MgTe (space group P6422) was studied in PET-OMAD-S (machine-learned potential), where its unit cell volume equals 176.0 Å³ and its number of atoms in the cell equals 6.

CuRhAg2 (space group P4mm) was studied in PBEsol, where its unit cell volume equals 58.15 Å³ and its number of atoms in the cell equals 4.